Calculated properties

* Bi2Cr3O8 [P63mc]: r2SCAN+U resistivity × MFP, worst axis 663 ×10⁻¹⁶ Ω m², transport spin polarization P_t 100 %
* V7CrGa4N4 [#12]: DFT-r2SCAN ΔE_f -0.8 eV per atom
* anti-ReO3 copper nitride, point defect Li(Cu), atomic chemical potentials pinned by the products of host decomposition: r2SCAN with HSE06 band edges (remark: Its formation energy is below zero at every Fermi level, so either the crystal takes up this defect in bulk, or a competing phase that would limit it isn't listed) E_form (E_F at midgap) -0.59 eV
* CaLa2Ni4Ga2 [C2/m], +2.25% shear strain between [001] and [010]: TASK density of electronic states g(E) within roughly 0.2 eV on either side of the Fermi level 0.561 states/eV per atom
* tulameenite (FePt2Cu), double counting: fixed, kelvin: 600: PBEsol+DMFT at 600 K with a fixed double counting, paramagnetic energy gap from paramagnetic DMFT 0.0 eV, DMFT long-time local moment along one axis in the paramagnetic state, maximum over sites 2.90 Bohr magnetons, largest equal-time local moment along one axis in DMFT 3.00 Bohr magnetons
* Ag2AuSiTe4 [#121]: r2SCAN+rVV10 unscreened plasma energy of the conduction electrons 2.67 eV, minimum Drude plasma frequency over polarization directions 2.55 eV, energy of the lowest-lying plasmon 13.40 eV, absorptance averaged over the solar spectrum in the opaque limit 68 %, VLT (10 nm film) 53 %, energy width ΔE of the hyperbolic window 0.00 eV
* orthorhombic Sr2Nb2O7 (010) covered by cubic Mg2Si (110): r2SCAN+rVV10 work of separation per unit area 0.71 J/m², shortest interatomic distance across the interface 1.76 angstrom
* Pd8AuBi2 [#12]: DFT-r2SCAN orbital-resolved DOS at E_F for Pd 4d (eV⁻¹ per Pd atom) 0.34, orbital-resolved DOS at E_F for Au 5d (eV⁻¹ per Au atom) 0.16, orbital-resolved DOS at E_F for Bi 6s (eV⁻¹ per Bi atom) 0.082, orbital-resolved DOS at E_F for Bi 6p (eV⁻¹ per Bi atom) 0.42
* BiSb3S6 [P21/m], holes: r2SCAN + spin-orbit coupling (remark: The undoped crystal's own electrons and holes change the coefficient by 10 μV/K or more up to 10¹⁹ per cm³ at 900 K, and the second set's often at heavier doping and lower temperature too. Those values hang on the gap, and on giving electrons and holes the same relaxation time. r2SCAN usually makes a gap too narrow. HSE06 gives these bands a gap of 1.24 eV) maximum PF/τ at 300 K 7.1 ×10¹⁰ W/(m K² s), maximum PF/τ at 600 K 12 ×10¹⁰ W/(m K² s), maximum PF/τ at 900 K 15 ×10¹⁰ W/(m K² s)
* Ag2CdSiS3Se [Cm], (010) surface, 11.7 Å film: WC surface electron affinity 4.4 eV
* Ba3MoO6 [#12]: SCAN0 computed bandgap 4.4 eV
* amorphous Hf59Al29Zr12 oxide: r2SCAN+rVV10 (remark: a learned potential made the glass) κ_min (Cahill-Pohl, 300 K) 1.0 W/m·K, high-temperature limit of the Cahill-Pohl minimum thermal conductivity 1.2 W/m·K, P-wave velocity V_P 5.34 km/s, transverse speed of sound 2.74 km/s
* ordered Al0.25Ga0.75Sb [#215]: DFT-r2SCAN crystallographic density D_x 5.177 g/cm³, mean nearest-neighbour (NN) spacing 2.659 angstrom, a-axis lattice constant 6.144 angstrom, average distance d_avg from Ga to the 4 nearest atoms 2.658 angstrom, average distance d_avg from Al to the 4 nearest atoms 2.667 angstrom
* MgMnRuGa [F-43m]: r2SCAN + spin-orbit coupling orbital moment μ_L of Ru with magnetisation parallel to [110] 0.004 Bohr magnetons
* Zr4IrCu [#123]: DFT-r2SCAN orbital-resolved DOS at E_F for Zr 4d (eV⁻¹ per Zr atom) 0.53, orbital-resolved DOS at E_F for Ir 5d (eV⁻¹ per Ir atom) 0.71, orbital-resolved DOS at E_F for Cu 3d (eV⁻¹ per Cu atom) 0.11
* YPd2P2 [#129]: WC (remark: doubtful: it includes the strain energy of another functional's geometry) ΔE_f -1.0 eV per atom